| compound | symmetry | functional | result |
|---|---|---|---|
| Ba4RhAu | P4/mmm | PBEsol+DMFT | γ_el 8.562 mJ/(mol K²) |
| BaCoFeCmO6 | Cm | r2SCAN+U | N(E_F) 0.12 per eV per atom; γ_bare 0.34 ×10⁻⁴ k_B/K per atom; calculated density 8.43 g cm⁻³; total magnetic moment 1 μB per formula unit; formation energy with SOC -2.261 eV per atom |
| Mg3Zr12Ti | P4/mmm | r²SCAN | E above hull 60 meV atom⁻¹; cohesive energy (E_coh) 4.83 eV per atom; N(E_F) 1.09 per eV per atom; γ_bare 41.3 mJ/(mol K²); calculated density 5.64 g cm⁻³ |
| Si2TeSe3 | Cm | r2SCAN+rVV10 | constant-volume heat capacity at 50 K 55.8 J/(mol K); constant-volume heat capacity at 100 K 87.0 J/(mol K); constant-volume heat capacity at 200 K 120.0 J/(mol K); constant-volume heat capacity at 298 K 133.8 J/(mol K); constant-volume heat capacity at 600 K 145.2 J/(mol K); constant-volume heat capacity at 1000 K 148.2 J/(mol K) |
| SrLu2O4 | Fd-3m | r²SCAN | vibrational entropy at 50 K 14.7 J/(mol K); vibrational entropy at 100 K 47.6 J/(mol K); vibrational entropy at 200 K 113.4 J/(mol K); vibrational entropy at 298 K 166.6 J/(mol K); vibrational entropy at 600 K 277.2 J/(mol K); vibrational entropy at 1000 K 363.3 J/(mol K) |
| Ta2Si4O13 | P321 | a learned potential, harmonic, at constant volume, without any electrons' part, on a structure that the potential relaxed and DFT didn't | harmonic phonon heat capacity at 298 K calculated with a machine-learned potential 302 J/(mol K) |
| chalcopyrite-type AgFeS2 | - | r²SCAN | constant-volume heat capacity at 50 K 32.4 J/(mol K); constant-volume heat capacity at 100 K 57.6 J/(mol K); constant-volume heat capacity at 200 K 82.8 J/(mol K); constant-volume heat capacity at 298 K 91.2 J/(mol K); constant-volume heat capacity at 600 K 97.6 J/(mol K); constant-volume heat capacity at 1000 K 98.8 J/(mol K) |
| V3Mn4Ga | Pmmm | r²SCAN | E above hull 4 meV atom⁻¹; cohesive energy (E_coh) 3.99 eV per atom; N(E_F) 0.41 per eV per atom; γ_bare 7.68 mJ/(mol K²); calculated density 6.76 g cm⁻³ |
| ScAu2Zn2 | P21/m | r²SCAN | E above hull 48 meV atom⁻¹; cohesive energy (E_coh) 3.26 eV per atom; N(E_F) 0.31 per eV per atom; γ_bare 3.65 mJ/(mol K²); calculated density 11.31 g cm⁻³; formation energy with SOC -0.519 eV per atom |
| Ca3Hf2ZrAs6 | C2/m | r²SCAN | E above hull 0.0 meV atom⁻¹; cohesive energy (E_coh) 4.86 eV per atom; N(E_F) 0.11 per eV per atom; γ_bare 3.2 mJ/(mol K²); calculated density 6.16 g cm⁻³; formation energy with SOC -1.374 eV per atom |
| SrMgAu2Ga | I-4m2 | r²SCAN | E above hull 22 meV atom⁻¹; cohesive energy (E_coh) 3.30 eV per atom; N(E_F) 0.50 per eV per atom; γ_bare 5.95 mJ/(mol K²); calculated density 8.52 g cm⁻³; formation energy with SOC -0.673 eV per atom |
| LaAu5 | F-43m | r²SCAN | E above hull 25 meV atom⁻¹; cohesive energy (E_coh) 4.04 eV per atom; N(E_F) 0.51 per eV per atom; γ_bare 7.14 mJ/(mol K²); calculated density 15.25 g cm⁻³; formation energy with SOC -0.542 eV per atom |